{"formula": "Hg1 Nb1 Rh2", "sg": "No. 139", "case": "ε_biax = -1% in the (001) plane", "xc": "GGA-PBEsol", "lowest optical-branch frequency at the BZ center (negative for an imaginary mode) [cm⁻¹]": 101.2}
{"formula": "Ga7 P4 Sb3", "sg": "No. 160", "xc": "GGA-PBEsol", "lowest optical-branch frequency at the BZ center (negative for an imaginary mode) [cm⁻¹]": 30.58, "average κ_L at 300 K [W/m-K]": 14.10, "κ_ph(300 K) perpendicular to the c axis [W/m-K]": 16.68, "c-axis lattice thermal conductivity at 300 K [W/m-K]": 8.942, "lattice thermal conductivity (κ_xx + κ_yy + κ_zz)/3 at 300 K with one isotope per element [W/m-K]": 14.38}
{"formula": "Cu1 Ti1 Zr2", "sg": "No. 131", "xc": "PET-MAD-S 1.6 (machine-learned potential)", "lowest optical-branch frequency at the BZ center (negative for an imaginary mode) [cm⁻¹]": 91.96}
{"formula": "Co4 Ni1 Pt4", "sg": "No. 139", "xc": "GGA-PBEsol", "lowest optical-branch frequency at the BZ center (negative for an imaginary mode) [cm⁻¹]": 80.41}
{"formula": "Al1 As3 In3 Sb1", "sg": "No. 25", "xc": "PET-OMAD-S (machine-learned potential)", "lowest optical-branch frequency at the BZ center (negative for an imaginary mode) [cm⁻¹]": 49.19}
{"formula": "YMoSn", "sg": "P4/nmm", "xc": "r²SCAN", "lowest optical-branch frequency at the BZ center (negative for an imaginary mode) [cm⁻¹]": 28.07}
{"formula": "N1 Sc2", "sg": "No. 164", "case": "using the Sc2O cell parameters", "xc": "GGA-PBEsol", "lowest optical-branch frequency at the BZ center (negative for an imaginary mode) [cm⁻¹]": 221.0}
{"formula": "FeAsTe", "sg": "P21/c", "case": "-1% uniaxial strain along [010]", "xc": "GGA-PBEsol", "lowest optical-branch frequency at the BZ center (negative for an imaginary mode) [cm⁻¹]": 99.54}
{"formula": "Co1 Fe1 Ni2", "sg": "No. 123", "case": "ε_biax = -2% in the (001) plane", "xc": "MACE-MPA-0 (machine-learned potential)", "lowest optical-branch frequency at the BZ center (negative for an imaginary mode) [cm⁻¹]": 182.2}
{"formula": "Ta4Pd5Pt", "sg": "Cmmm", "xc": "PET-OMat-S (machine-learned potential)", "lowest optical-branch frequency at the BZ center (negative for an imaginary mode) [cm⁻¹]": 75.05}
{"formula": "Ag2 Br6 Th1", "sg": "No. 162", "xc": "HSE06+D3(BJ)", "lowest optical-branch frequency at the BZ center (negative for an imaginary mode) [cm⁻¹]": 17.69}
{"formula": "Au1 P1 Sr2", "sg": "No. 166", "xc": "r²SCAN", "lowest optical-branch frequency at the BZ center (negative for an imaginary mode) [cm⁻¹]": 62.81, "average κ_L at 300 K [W/m-K]": 1.294, "κ_ph(300 K) perpendicular to the c axis [W/m-K]": 1.409, "c-axis lattice thermal conductivity at 300 K [W/m-K]": 1.065, "lattice thermal conductivity (κ_xx + κ_yy + κ_zz)/3 at 300 K with one isotope per element [W/m-K]": 1.294}
{"formula": "Ba1 Mg1 Se2", "sg": "No. 63", "xc": "GGA-PBEsol", "lowest optical-branch frequency at the BZ center (negative for an imaginary mode) [cm⁻¹]": -39.79, "mean electronic dielectric constant ε_∞": 5.609, "mean long-wavelength refractive index": 2.368}
{"formula": "BaTeSe2", "sg": "P4mm", "case": "-1% biaxial strain in the (001) plane", "xc": "GGA-PBEsol", "lowest optical-branch frequency at the BZ center (negative for an imaginary mode) [cm⁻¹]": 25.70}
{"formula": "Hf2AlC", "sg": "R3m", "xc": "HSE12", "lowest optical-branch frequency at the BZ center (negative for an imaginary mode) [cm⁻¹]": 141.6}
{"formula": "Fe1 Pd5", "sg": "No. 189", "xc": "GGA-PBEsol", "lowest optical-branch frequency at the BZ center (negative for an imaginary mode) [cm⁻¹]": 109.4}